First-principles data

compound, symmetry, case, theory, result
monoclinic Gd₂O₆TiZn, "P2₁/c, No. 14", absolute temperature 600 K, DFT-r2SCAN, cubic anharmonic force as a percentage of the harmonic force at classical thermal displacements 21; percent of heat-carrying phonon scattering due to four-phonon processes 15; coherences' conductivity κ_C as a percentage of total lattice thermal conductivity 34
BaAgScTe3, P21/m, at 300 K, r²SCAN+rVV10, cubic anharmonic force as a percentage of the harmonic force at classical thermal displacements 22; percent of heat-carrying phonon scattering due to four-phonon processes 9; coherences' conductivity κ_C as a percentage of total lattice thermal conductivity 10
tetragonal Al₃Ti, "I4/mmm, No. 139", absolute temperature 300 K, DFT-r2SCAN, cubic anharmonic force as a percentage of the harmonic force at classical thermal displacements 13; percent of heat-carrying phonon scattering due to four-phonon processes 15
YScO3, Pnma, at 600 K, DFT-r2SCAN, cubic anharmonic force as a percentage of the harmonic force at classical thermal displacements 19; percent of heat-carrying phonon scattering due to four-phonon processes 24; coherences' conductivity κ_C as a percentage of total lattice thermal conductivity 38
monoclinic Bi₂ClInS₄, "C2/m, No. 12", absolute temperature 300 K, r²SCAN+rVV10, cubic anharmonic force as a percentage of the harmonic force at classical thermal displacements 17; percent of heat-carrying phonon scattering due to four-phonon processes 16; coherences' conductivity κ_C as a percentage of total lattice thermal conductivity 16
tetragonal O₄PtZn₂, "P4₃22, No. 95", absolute temperature 600 K, DFT-r2SCAN, cubic anharmonic force as a percentage of the harmonic force at classical thermal displacements 21; percent of heat-carrying phonon scattering due to four-phonon processes 10; coherences' conductivity κ_C as a percentage of total lattice thermal conductivity 6
orthorhombic BaO₃Sn₂, "Cmcm, No. 63", absolute temperature 300 K, DFT-r2SCAN, cubic anharmonic force as a percentage of the harmonic force at classical thermal displacements 21; percent of heat-carrying phonon scattering due to four-phonon processes 19; coherences' conductivity κ_C as a percentage of total lattice thermal conductivity 15
marcasite-type N₂Ru, -, absolute temperature 600 K, DFT-r2SCAN, cubic anharmonic force as a percentage of the harmonic force at classical thermal displacements 21; percent of heat-carrying phonon scattering due to four-phonon processes 10; coherences' conductivity κ_C as a percentage of total lattice thermal conductivity 2
trigonal Cd₂MgO₃, "P-3m1, No. 164", absolute temperature 300 K, DFT-r2SCAN, cubic anharmonic force as a percentage of the harmonic force at classical thermal displacements 19; percent of heat-carrying phonon scattering due to four-phonon processes 7; coherences' conductivity κ_C as a percentage of total lattice thermal conductivity 7
tetragonal As₂Hf₃Ni₄Sb₂, "I-42m, No. 121", absolute temperature 300 K, DFT-r2SCAN, cubic anharmonic force as a percentage of the harmonic force at classical thermal displacements 14; percent of heat-carrying phonon scattering due to four-phonon processes 2; coherences' conductivity κ_C as a percentage of total lattice thermal conductivity 2
orthorhombic AsCrSe₃, "Pnma, No. 62", absolute temperature 300 K, r²SCAN+rVV10, cubic anharmonic force as a percentage of the harmonic force at classical thermal displacements 17; percent of heat-carrying phonon scattering due to four-phonon processes 8; coherences' conductivity κ_C as a percentage of total lattice thermal conductivity 3
alpha-cristobalite SiO2, P41212, at 300 K, DFT-r2SCAN, cubic anharmonic force as a percentage of the harmonic force at classical thermal displacements 12